{"compound": "CrSiO3", "space_group": "Pmma", "method": "r²SCAN+U", "unit cell volume (Z = 2) [Å³]": 124.0}
{"compound": "GaSc6N7", "space_group": "No. 71", "method": "PBEsol", "unit cell volume (Z = 2) [Å³]": 307.2, "volume per atom [Å³]": 10.97}
{"compound": "antifluorite Rb2O", "space_group": "Fm-3m", "method": "rVV10", "conventional cell volume (Z = 4) [Å³]": 313.7}
{"compound": "Zr3TiPt4Pd8", "space_group": "I4/mmm", "method": "HISS", "volume of the unit cell [Å³]": 498.7, "number of atoms in the cell": 32, "volume per atom [Å³]": 15.58}
{"compound": "PtBaCl4", "space_group": "No. 131", "method": "r2SCAN", "volume of the conventional unit cell [Å³]": 385.3, "number of formula units Z": 2}
{"compound": "SrNaSb", "space_group": "No. 62", "method": "r²SCAN+rVV10", "unit cell volume (Z = 4) [Å³]": 378.6, "volume per atom [Å³]": 31.55}
{"compound": "GaInSiO4", "space_group": "No. 12", "method": "MACE-MPA-0 (machine-learned potential)", "unit cell volume (28 atoms) [Å³]": 415.4, "volume per atom [Å³]": 14.84}
{"compound": "ordered In0.8Al0.2As", "space_group": "No. 160", "method": "LDA", "cell volume (hexagonal axes, 30 atoms) [Å³]": 802.2, "volume per atom [Å³]": 26.74}